DFT results

Task: estimate the r2SCAN+U result for BaCo₂RuO₅ [#1].
Answer: volume of the conventional unit cell 234.9 Å³, number of formula units Z 2 and volume per atom 13.05 Å³